Y₂Hf₂O₅Se₂ in No. 139, F dopant on an O site (F_O), site 8g at 0 0.5 0.1, in the growth that favours it most by r²SCAN with HSE06 band edges -> formation energy with Fermi level at valence band top (charge 0) 1.37 eV, formation energy with Fermi level at valence band top (charge -1) 3.61 eV
film of BaTiO₃(11-20) (R3m) on CdZnTe₂(100) (P-4m2) [zincblende (110)] by r²SCAN+rVV10 with HSE06 band edges -> valence offset (film less substrate) -2.41 eV, conduction offset (film less substrate) -0.273 eV
SrSn(010) (Cmcm)/Cr(100) (Im-3m) interface by r²SCAN+rVV10 -> work of separation 1.31 J/m², shortest distance across 2.70 Å, contact potential -1.76 eV
CsLiBaP₂O₇ in No. 14 by r2SCAN -> electrons per atom (filled shells, O 2p) 5.1, band centre from the valence band top (filled shells, O 2p) -2.41 eV